Calculated properties

Formula	Symmetry	Theory	Result
GaCoNb<sub>4</sub>	P4/mcc, #124	r²SCAN	unit cell volume (12 atoms) 195.8 Å³; volume per atom 16.32 Å³
W<sub>2</sub>TiTa	Fm-3m, #225	optB88-vdW	unit cell volume 264.2 Å³; number of formula units Z 4
Sn<sub>2</sub>ZnNa<sub>6</sub>	C2/m, #12	PET-OMat-S (machine-learned potential)	unit cell volume (Z = 2) 521.2 Å³; volume per atom 28.95 Å³
SnPbBa<sub>2</sub>O<sub>6</sub>	Fm-3m, #225	MACE-MPA-0 (machine-learned potential)	unit cell volume (Z = 4) 620.8 Å³; volume per atom 15.52 Å³